DFT results

Cu2CrSe4 in No. 111, orbitals: Cr Cu Se by r²SCAN+rVV10 → calculated band gap of a free layer 0.27 eV